Within r²SCAN+rVV10, BAsSe₄ (I4̄) is found to have a magnitude of CQ(As) of 3.60 MHz, a highest As NQR frequency of 1.80 MHz, an electric field gradient (EFG) Vzz at selenium nuclei of 46.7 ×10²¹ V/m² and a Se-site field-gradient asymmetry parameter of 0.90.

Cs3Rb3ZnF8 (R-3m) was studied in r2SCAN, where its magnitude of CQ(Rb) equals 28.3 MHz, its highest Rb NQR frequency equals 14.7 MHz, its electric field gradient (EFG) Vzz at zinc nuclei equals 0.46 ×10²¹ V/m², its Zn-site field-gradient asymmetry parameter equals 0.00, its magnitude of CQ(Zn) equals 1.34 MHz and its highest Zn NQR frequency equals 0.403 MHz.

Within r2SCAN, AuIn2Ga2 (P4/mbm) is found to have a magnitude of CQ(Ga) of 30.3 MHz and a highest Ga NQR frequency of 15.3 MHz.

Within r2SCAN, intermetallic Mg₂Pd₅Zn (Pbam) is found to have a magnitude of CQ(Zn) of 6.24 MHz and a highest Zn NQR frequency of 1.78 MHz.

Within r2SCAN, Cs₃SrMg₂H₉ (cesium strontium magnesium hydride) (P3̄m1) is found to have a magnitude of CQ(Mg) of 0.675 MHz and a highest Mg NQR frequency of 0.202 MHz.

Within r2SCAN, DyAsO4 (I41/amd) is found to have a magnitude of CQ(O) of 7.86 MHz and a highest O NQR frequency of 2.35 MHz.

Ca₃Ni₆GaB₂ (calcium nickel gallium boride) (R3̄m) was studied in r2SCAN, where its magnitude of CQ(Ga) equals 6.60 MHz, its highest Ga NQR frequency equals 3.30 MHz, its electric field gradient (EFG) Vzz at boron nuclei equals -0.28 ×10²¹ V/m², its B-site field-gradient asymmetry parameter equals 0.00, its magnitude of CQ(B) equals 0.278 MHz and its highest B NQR frequency equals 0.139 MHz.

ordered Zr₀.₅Ti₀.₅Rh₃ (P6₃/mmc) was studied in r2SCAN, where its magnitude of CQ(Ti) equals 5.88 MHz and its highest Ti NQR frequency equals 1.26 MHz.

Cr₂TiO₄ (chromium titanium oxide) (I4₁/amd) was studied in r²SCAN+U, where its magnitude of CQ(Ti) equals 4.44 MHz, its highest Ti NQR frequency equals 0.934 MHz, its electric field gradient (EFG) Vzz at oxygen nuclei equals -2.42 ×10²¹ V/m², its O-site field-gradient asymmetry parameter equals 0.78, its magnitude of CQ(O) equals 1.50 MHz and its highest O NQR frequency equals 0.411 MHz.

BaLaTi₂O₆ (barium lanthanum titanium oxide) (P4/mmm) was studied in r²SCAN+U, where its magnitude of CQ(La) equals 5.45 MHz and its highest La NQR frequency equals 1.17 MHz.

Within r²SCAN+rVV10, C₁₃H₁₃ClN₂O (P1̄) is found to have a magnitude of CQ(Cl) of 5.64 MHz and a highest Cl NQR frequency of 2.95 MHz.

Within r2SCAN, CaScAs (calcium scandium arsenide) (P4/nmm) is found to have a magnitude of CQ(Sc) of 7.35 MHz, a highest Sc NQR frequency of 1.57 MHz, an electric field gradient (EFG) Vzz at arsenic nuclei of 3.24 ×10²¹ V/m², an As-site field-gradient asymmetry parameter of 0.28, a magnitude of CQ(As) of 24.3 MHz and a highest As NQR frequency of 12.3 MHz.

Within r2SCAN, Sr₂CaIrO₆ (strontium calcium iridium oxide) (Fm3̄m) is found to have a magnitude of CQ(Ca) of 0.133 MHz, a highest Ca NQR frequency of 0.029 MHz, an electric field gradient (EFG) Vzz at oxygen nuclei of 5.65 ×10²¹ V/m², an O-site field-gradient asymmetry parameter of 0.05, a magnitude of CQ(O) of 3.50 MHz and a highest O NQR frequency of 1.05 MHz.

Ca2Pt4Sn3Sb (P-4m2) was studied in r2SCAN, where its magnitude of CQ(Sb) equals 173 MHz and its highest Sb NQR frequency equals 51.9 MHz.

BaCoGe (barium cobalt germanide) (C2/m) was studied in r2SCAN, where its magnitude of CQ(Co) equals 71.3 MHz, its highest Co NQR frequency equals 13.9 MHz, its electric field gradient (EFG) Vzz at germanium nuclei equals -10.8 ×10²¹ V/m², its Ge-site field-gradient asymmetry parameter equals 0.92, its magnitude of CQ(Ge) equals 51.4 MHz and its highest Ge NQR frequency equals 7.95 MHz.

Rb₃Bi₂Cl₆F₃ (P3̄m1) was studied in r²SCAN+rVV10, where its magnitude of CQ(Cl) equals 19.1 MHz, its highest Cl NQR frequency equals 9.54 MHz, its electric field gradient (EFG) Vzz at fluorine nuclei equals 6.54 ×10²¹ V/m² and its F-site field-gradient asymmetry parameter equals 0.07.

Within r2SCAN, ordered ZrNi₂In₀.₅Al₀.₅ (P3̄m1) is found to have a magnitude of CQ(In) of 354 MHz, a highest In NQR frequency of 58.9 MHz, an electric field gradient (EFG) Vzz at aluminum nuclei of 3.96 ×10²¹ V/m², an Al-site field-gradient asymmetry parameter of 0.00, a magnitude of CQ(Al) of 14.0 MHz and a highest Al NQR frequency of 4.21 MHz.

SrCoSi₂ (strontium cobalt silicide) (Cmcm) was studied in r2SCAN, where its magnitude of CQ(Co) equals 30.6 MHz, its highest Co NQR frequency equals 6.37 MHz, its electric field gradient (EFG) Vzz at silicon nuclei equals 3.09 ×10²¹ V/m² and its Si-site field-gradient asymmetry parameter equals 0.25.

BaMg₂Ti₂O₇ (barium magnesium titanium oxide) (Imm2) was studied in r2SCAN, where its magnitude of CQ(Mg) equals 5.92 MHz, its highest Mg NQR frequency equals 1.69 MHz, its electric field gradient (EFG) Vzz at titanium nuclei equals -3.19 ×10²¹ V/m², its Ti-site field-gradient asymmetry parameter equals 0.71, its magnitude of CQ(Ti) equals 19.0 MHz and its highest Ti NQR frequency equals 3.86 MHz.

intermetallic Y₃NiPd (C2/m) was studied in r2SCAN, where its magnitude of CQ(Pd) equals 142 MHz and its highest Pd NQR frequency equals 42.1 MHz.

RbK₂PuBr₆ (rubidium potassium plutonium bromide) (P2₁/c) was studied in r²SCAN+U, where its magnitude of CQ(K) equals 1.59 MHz and its highest K NQR frequency equals 0.845 MHz.

Within r²SCAN+U+rVV10, Co(N₂H₅)₂(SO₄)₂ (P1̄) is found to have a magnitude of CQ(S) of 1.05 MHz and a highest S NQR frequency of 0.562 MHz.

Within r²SCAN+U+rVV10, HfVI₆ (hafnium vanadium iodide) (P3̄1m) is found to have a magnitude of CQ(V) of 0.025 MHz, a highest V NQR frequency of 0.005 MHz, an electric field gradient (EFG) Vzz at iodine nuclei of -26.7 ×10²¹ V/m², an I-site field-gradient asymmetry parameter of 0.47, a magnitude of CQ(I) of 445 MHz and a highest I NQR frequency of 128 MHz.

Within r²SCAN+rVV10, C15H10BF2NO (P-1) is found to have a magnitude of CQ(O) of 8.88 MHz, a highest O NQR frequency of 2.62 MHz, an electric field gradient (EFG) Vzz at nitrogen nuclei of 3.86 ×10²¹ V/m², a N-site field-gradient asymmetry parameter of 0.28, a magnitude of CQ(N) of 1.91 MHz and a highest N NQR frequency of 1.57 MHz.

Within r2SCAN, Ti4ZnGeC2 (P-6m2) is found to have a magnitude of CQ(Ge) of 105 MHz, a highest Ge NQR frequency of 17.5 MHz, an electric field gradient (EFG) Vzz at carbon nuclei of 0.17 ×10²¹ V/m² and a C-site field-gradient asymmetry parameter of 0.00.

Ba₂Pt₆GaSi (barium platinum gallium silicide) (R3̄m) was studied in r2SCAN, where its magnitude of CQ(Ga) equals 50.6 MHz, its highest Ga NQR frequency equals 25.3 MHz, its electric field gradient (EFG) Vzz at silicon nuclei equals 4.32 ×10²¹ V/m² and its Si-site field-gradient asymmetry parameter equals 0.00.

TaNb₄Cu₄Si₄ (tantalum niobium copper silicide) (I4/m) was studied in r2SCAN, where its magnitude of CQ(Nb) equals 32.4 MHz, its highest Nb NQR frequency equals 5.36 MHz, its electric field gradient (EFG) Vzz at copper nuclei equals -1.25 ×10²¹ V/m², its Cu-site field-gradient asymmetry parameter equals 0.01, its magnitude of CQ(Cu) equals 6.66 MHz and its highest Cu NQR frequency equals 3.33 MHz.

GaTaO4 (Pbcn) was studied in r2SCAN, where its magnitude of CQ(Ta) equals 664 MHz and its highest Ta NQR frequency equals 137 MHz.

Ba₂CuTeO₆ (I4/mmm) was studied in r²SCAN+U, where its magnitude of CQ(Cu) equals 105 MHz, its highest Cu NQR frequency equals 52.5 MHz, its electric field gradient (EFG) Vzz at tellurium nuclei equals -12.0 ×10²¹ V/m² and its Te-site field-gradient asymmetry parameter equals 0.00.

intermetallic Mg₃Pd₃Al (R3̄m) was studied in r2SCAN, where its magnitude of CQ(Pd) equals 135 MHz, its highest Pd NQR frequency equals 40.3 MHz, its electric field gradient (EFG) Vzz at aluminum nuclei equals 2.21 ×10²¹ V/m², its Al-site field-gradient asymmetry parameter equals 0.00, its magnitude of CQ(Al) equals 7.83 MHz and its highest Al NQR frequency equals 2.35 MHz.

Within r2SCAN, Zr₃Fe₃GaGe₂ (zirconium iron gallium germanide) (P6̄2m) is found to have a magnitude of CQ(Ge) of 9.44 MHz and a highest Ge NQR frequency of 1.48 MHz.

Within r2SCAN, Li₂Cu₂PuS₄ (lithium copper plutonium sulfide) (C2/m) is found to have a magnitude of CQ(Cu) of 1.24 MHz and a highest Cu NQR frequency of 0.659 MHz.